DFT results

r2SCAN gives NiPd$_{3}$Sb$_{2}$ (space group Cmc2$_{1}$) a density of states at the Fermi level with spin-orbit coupling of 0.26 per eV per atom.
r²SCAN+rVV10 gives a LaOI/SnS$_{2}$ heterobilayer an areal binding energy of 10.7 meV Å⁻², an interlayer spacing of 3.60 angstrom and an interface dipole barrier of -0.0487 eV.
r2SCAN predicts that Cr$_{5}$MnIr$_{6}$ (space group Immm) has a DOS at the Fermi level of 1.14 per eV per atom.
r²SCAN+U predicts that TlBa2CuHgO5 (space group I4mm) has a volume of 18 Å^3/atom.
r2SCAN predicts that Sc4CP (space group C2/c) has a shortest Sc–C bond length of 2.27 angstrom and a shortest Sc–P bond length of 2.54 angstrom.
r2SCAN predicts that NiAgZn$_{6}$ (space group P4/mmm) (remark: metallic, and in good metals electrons carry most of the heat) has a Pugh ratio (K/G) of 3.11, a speed of sound (longitudinal) of 4.42 km s⁻¹, a transverse sound velocity of 2.10 km s⁻¹, an average sound velocity of 2.36 km s⁻¹, a Debye temperature T$_{D}$ of 294 K and a minimum lattice thermal conductivity of 0.84 W m-1 K-1.
r²SCAN with HSE06 band edges gives orthorhombic silver sulfate a depth of the n-type pinning level below E$_{C}$ of 1.52 eV.
a learned potential predicts that amorphous Sr49Si37Sc14 oxide has a volumetric mass density of 3.710 g/cm³, a number density of 65.956 atoms/nm³ and an average cation coordination of 5.623.
r2SCAN predicts that ZrPtSi (space group Pnma) has an energy cost of the most favourable interchange of two atoms of different species of 2.73 eV.
PBEsol predicts that Ca3AlGa2Si2TaO14 (space group C2) (remark: doubtful) has a hole effective mass (harmonic mean over directions) of 3.376 m_e.
MACE-MPA-0 (machine-learned potential) gives Ir2In2B (space group Immm) a Voigt–Reuss–Hill shear modulus of 58.39 GPa, a modulus of elasticity (Hill average) of 155.6 GPa, a Hill-averaged Poisson ratio of 0.332, a polycrystalline longitudinal sound velocity of 4.260 km s⁻¹, a transverse acoustic velocity v$_{T}$ in polycrystalline form of 2.135 km s⁻¹ and an elastic Debye temperature θ$_{D}$ of 281.8 K.
r²SCAN+rVV10 gives C$_{11}$H$_{15}$LaO$_{10}$ (space group P-1) an effective mass of electrons at an angle of 20° to [10−1] of 4.5 m_e and an effective mass of electrons at an angle of 4° to [101] of 8.1 m_e.